First-principles data

DFT-LDA run on rhombohedral Ca2BiI (R-3m, No. 166) finished: cell volume (hexagonal axes) = 393.7 Å³, number of formula units Z = 3, volume per atom = 32.81 Å³